Simulation summary

* LiBeAl3Si33C36 (Cm): r²SCAN r2SCAN electronic dielectric constant 6.72
* Ge5S18 (P2): r²SCAN r2SCAN electronic dielectric constant 4.70
* BeSiAs2 (P-42c): r²SCAN r2SCAN electronic dielectric constant 9.74
* Al2BiSb (I-42d): r²SCAN r2SCAN electronic dielectric constant 12.01
* TaNbO4 (C2/m): r²SCAN r2SCAN electronic dielectric constant 8.36
* ZrTiO4 (I41/a): r²SCAN r2SCAN electronic dielectric constant 5.52
* double perovskite Ba2InTaO6: r²SCAN r2SCAN electronic dielectric constant 4.34
* Ruddlesden–Popper Ba3Sn2O7: r²SCAN r2SCAN electronic dielectric constant 4.12
* Ca5Al2Sb6 (Pbam): r²SCAN r2SCAN electronic dielectric constant 11.85
* MgGa2SiAs4 (I-42m): r²SCAN r2SCAN electronic dielectric constant 10.23
* ZnCN2 (I-42d): r²SCAN r2SCAN electronic dielectric constant 3.51
* Hg3O2Cl2 (P21/c): r²SCAN r2SCAN electronic dielectric constant 5.66
* CuAl5S8 thiospinel: r²SCAN r2SCAN electronic dielectric constant 6.12